At the r2SCAN+rVV10 level, 1L Bi<sub>2</sub>Se<sub>3</sub> in contact with Ag (111) shows an energy per unit area to separate the interface into unrelaxed slabs of 0.761 J/m^2, an interfacial spacing of 2.561 angstrom and a work function Φ of the contact of 4.594 eV.
At the r2SCAN with HSE06 band edges level, Y<sub>4</sub>C<sub>7</sub> [P2<sub>1</sub>/c] shows a p-type limit of E<sub>F</sub> − E<sub>V</sub> of 0.26 eV and an n-type doping limit below the CBM of -0.68 eV.
According to r²SCAN, SrAgF<sub>4</sub> [C2/m] has an avg. on-site spring constant k of Ag of 217 N/m, an avg. on-site spring constant k of Sr of 127 N/m and an avg. on-site spring constant k of F of 86 N/m.
At the r2SCAN+U level, U<sub>3</sub>O<sub>8</sub> [Cmmm] shows a maximum integrated spin magnetization within an atomic sphere of 0.89 Bohr magnetons.
According to r²SCAN, Nb<sub>2</sub>VAuN [P4/mmm] has a worst-axis ρ<sub>0λ</sub> of 24.9 ×10⁻¹⁶ Ω m².
At the r²SCAN level, half-Heusler ZrRhBi shows an occupation n_4d per Zr atom of 2.9, an occupied Zr 4d band center relative to the valence band maximum of -2.07 eV, an occupation n_4d per Rh atom of 8.4, an occupied Rh 4d band center relative to the valence band maximum of -2.63 eV, an occupation n_6s per Bi atom of 1.6 and an occupied Bi 6s band center relative to the valence band maximum of -11.41 eV.
According to the study of a defect (r2SCAN, against HSE06's band edges), interstitial C in Ga2SiSe [I-42d] has a ΔH<sub>f</sub> of the defect at E<sub>F</sub> = E<sub>VBM</sub> + E<sub>g</sub>/2 in its most favorable growth limit of 4.09 eV and an interstitial formation energy at mid-gap (elemental reference) of 3.49 eV.
At the DFT-LDA level, wurtzite BP ([11-20] axis strained uniaxially by +1.6%) shows an energy difference ΔE with respect to the unstrained lattice of 3.531 meV/atom and an axial stress under uniaxial loading (tensile positive) of 6.385 GPa.
According to r2SCAN+U, Co<sub>2</sub>P<sub>2</sub>O<sub>7</sub> [P2<sub>1</sub>/c] has a maximum on-site magnetic moment of 2.62 Bohr magnetons, a spontaneous magnetization of 0.00 T and an energetic preference for ferromagnetism over the lowest-lying alternative ordering of -3 meV per magnetic atom.
At the r2SCAN+U level, CsCeMo<sub>2</sub>O<sub>8</sub> [P-3m1] shows a net magnetic moment μ of 0.08 μB/atom.
According to r²SCAN, a (010)-oriented Ti<sub>3</sub>GaN surface [Cmcm] (terminated by 1.5 Ga (out of 2 Ga) over 2 Ti) has a work function φ of 4.33 eV.
At the r²SCAN level, Co<sub>2</sub>AuSi<sub>4</sub> [R-3m] shows a real permittivity ε′ at 633 nm of -1.0 and an Im(ε) at 633 nm of 12.